Computed values

1. AlAs (space group F-43m), Ge migration by the interstitial mechanism, zinc-blende, charge 0: HSE06 migration energy (E$_m$) for three-dimensional transport 0.66 eV
2. zircon-type HfSiO$_4$, Ni$_{\mathrm{i}}$ diffusion, neutral: CCSD(T) embedded in RPA+ (remark: this method missed its lab check) diffusion barrier along [0 0 1] 0.13 eV
3. A15 V$_3$Si (space group Pm-3n), interstitial vanadium diffusion, path: the easiest: r2SCAN on a learned potential's paths barrier height for migration 0.05 eV
4. zircon-type ZrSiO$_4$, Fe$_{\mathrm{i}}$ diffusion, +3 charge state, unpaired electrons: 5: r2SCAN (remark: this method missed its lab check) diffusion barrier along [0 0 1] 0.34 eV
5. SrIn3 (space group P63/mmc), In migration by the vacancy mechanism, path: the easiest: r2SCAN on a learned potential's paths barrier height for migration 0.33 eV
6. polar orthorhombic HfO$_2$, vacancy-mediated Sn diffusion on the Hf sublattice, -4 charge state: HSE06 (remark: The r2SCAN search in the smaller supercell gave a path whose top lies 0.5 eV above this path's highest saddle in that same cell; The r2SCAN search in 96 sites also met a path whose top is at only about 2.2 eV) migration energy barrier along the [0 0 1] direction 2.48 eV, highest transition state energy for dopant hopping 2.48 eV
7. tetragonal TiSrO$_3$, vacancy-mediated F diffusion on the O sublattice, +3 charge state: r2SCAN (remark: The guest and the vacancy have formal charges of one sign, so they may repel, and be kept together only by the definition) migration energy (E$_m$) for three-dimensional transport 0.57 eV, highest transition state energy for dopant hopping 0.55 eV
8. zinc-blende InP, interstitial vanadium diffusion, +2 charge state, unpaired electrons: 3: r2SCAN migration energy (E$_m$) for three-dimensional transport 1.02 eV